With r2SCAN+U, we obtain for BaPuTi<sub>2</sub>O<sub>6</sub> (space group P4/mmm) a number of electrons in occupied 3d states per Ti atom of 2.0, a barycentre of the filled part of the Ti 3d band referenced to the Fermi energy of -5.45 eV, a number of electrons in occupied 2p states per O atom of 5.0 and a barycentre of the filled part of the O 2p band referenced to the Fermi energy of -5.47 eV. Calculations on La<sub>4</sub>Ti<sub>5</sub>Si<sub>4</sub>O<sub>22</sub> (space group C2/m) with r2SCAN+U yield a number of electrons in occupied 3p states per Si atom of 0.9, a Si 3p-band center vs. VBM (occupied states) of -7.60 eV, a number of electrons in occupied 2p states per O atom of 5.0 and an O 2p-band center vs. VBM (occupied states) of -5.58 eV. Calculations on C<sub>32</sub>H<sub>36</sub>Al<sub>2</sub>Cl<sub>2</sub>CrN<sub>2</sub>S<sub>2</sub> (space group P-1) with r2SCAN+rVV10 yield a number of electrons in occupied 2p states per N atom of 3.9, a N 2p-band center vs. VBM (occupied states) of -5.22 eV, a number of electrons in occupied 1s states per H atom of 0.7, a H 1s-band center vs. VBM (occupied states) of -5.55 eV, a number of electrons in occupied 3d states per Cr atom of 4.5 and a Cr 3d-band center vs. VBM (occupied states) of -1.18 eV. Calculations on Ca<sub>4</sub>GaSnN<sub>2</sub> (space group Amm2) with r²SCAN yield a number of electrons in occupied 4s states per Ga atom of 1.5, a barycentre of the filled part of the Ga 4s band referenced to the Fermi energy of -5.72 eV, a number of electrons in occupied 4p states per Ga atom of 2.3, a barycentre of the filled part of the Ga 4p band referenced to the Fermi energy of -1.99 eV, a number of electrons in occupied 5s states per Sn atom of 1.5 and a barycentre of the filled part of the Sn 5s band referenced to the Fermi energy of -7.16 eV. With r²SCAN, we obtain for MgCoGa (space group Imma) a number of electrons in occupied 3d states per Co atom of 7.9, a barycentre of the filled part of the Co 3d band referenced to the Fermi energy of -2.36 eV, a number of electrons in occupied 4s states per Ga atom of 1.3, a barycentre of the filled part of the Ga 4s band referenced to the Fermi energy of -7.39 eV, a number of electrons in occupied 4p states per Ga atom of 3.0 and a barycentre of the filled part of the Ga 4p band referenced to the Fermi energy of -3.80 eV. Calculations on scheelite-type scandium vanadate (space group I4<sub>1</sub>/a) with r²SCAN yield a number of electrons in occupied 3d states per Sc atom of 1.1, a Sc 3d-band center vs. VBM (occupied states) of -3.02 eV, a number of electrons in occupied 3d states per V atom of 2.9, a V 3d-band center vs. VBM (occupied states) of -3.52 eV, a number of electrons in occupied 2p states per O atom of 4.8 and an O 2p-band center vs. VBM (occupied states) of -2.50 eV. Calculations on PuMg<sub>2</sub>H<sub>7</sub> (space group P4<sub>1</sub>2<sub>1</sub>2) with r²SCAN yield a number of electrons in occupied 6d states per Pu atom of 2.5, a Pu 6d-band center vs. VBM (occupied states) of -4.84 eV, a number of electrons in occupied 5f states per Pu atom of 5.4, a Pu 5f-band center vs. VBM (occupied states) of -1.24 eV, a number of electrons in occupied 1s states per H atom of 1.3 and a H 1s-band center vs. VBM (occupied states) of -4.78 eV. With r2SCAN+rVV10, we obtain for C<sub>4</sub>H<sub>5</sub>N<sub>3</sub>O<sub>5</sub> (space group Cmc2<sub>1</sub>) a number of electrons in occupied 2p states per C atom of 2.0, a C 2p-band center vs. VBM (occupied states) of -6.27 eV, a number of electrons in occupied 1s states per H atom of 0.4, a H 1s-band center vs. VBM (occupied states) of -7.48 eV, a number of electrons in occupied 2p states per O atom of 4.7 and an O 2p-band center vs. VBM (occupied states) of -3.54 eV. Calculations on YRuAl11 (space group C2/m) with r²SCAN yield a number of electrons in occupied 4d states per Y atom of 2.2, a barycentre of the filled part of the Y 4d band referenced to the Fermi energy of -2.63 eV, a number of electrons in occupied 4d states per Ru atom of 7.7, a barycentre of the filled part of the Ru 4d band referenced to the Fermi energy of -3.05 eV, a number of electrons in occupied 3p states per Al atom of 2.1 and a barycentre of the filled part of the Al 3p band referenced to the Fermi energy of -4.41 eV. With r2SCAN+rVV10, we obtain for Ta3Te4Se2 (space group P3m1) a number of electrons in occupied 5d states per Ta atom of 4.0, a barycentre of the filled part of the Ta 5d band referenced to the Fermi energy of -2.57 eV, a number of electrons in occupied 5s states per Te atom of 1.8, a barycentre of the filled part of the Te 5s band referenced to the Fermi energy of -11.13 eV, a number of electrons in occupied 5p states per Te atom of 4.2 and a barycentre of the filled part of the Te 5p band referenced to the Fermi energy of -2.83 eV. With r2SCAN+rVV10, we obtain for RbIn<sub>5</sub>Br<sub>6</sub> (space group C2/m) a number of electrons in occupied 4p states per Rb atom of 6.0, a Rb 4p-band center vs. VBM (occupied states) of -10.99 eV, a number of electrons in occupied 5s states per In atom of 1.9, an In 5s-band center vs. VBM (occupied states) of -3.03 eV, a number of electrons in occupied 5p states per In atom of 0.8 and a number of electrons in occupied 4p states per Br atom of 5.4. Calculations on MgIn<sub>4</sub>Sn (space group P-6m2) with r²SCAN yield a number of electrons in occupied 5s states per In atom of 1.4, a barycentre of the filled part of the In 5s band referenced to the Fermi energy of -4.60 eV, a number of electrons in occupied 5p states per In atom of 1.9, a barycentre of the filled part of the In 5p band referenced to the Fermi energy of -3.53 eV, a number of electrons in occupied 5s states per Sn atom of 1.6 and a barycentre of the filled part of the Sn 5s band referenced to the Fermi energy of -6.47 eV.